Computed values

- In4NAs2Sb in Cm: PET-OMAD-S (machine-learned potential) conventional cell volume 419.1 Å³, number of atoms in the cell 16, volume per atom 26.19 Å³
- Ag4Zn2InGa in Cmmm: DFT (PBEsol) volume of the unit cell 265.3 Å³, number of atoms in the cell 16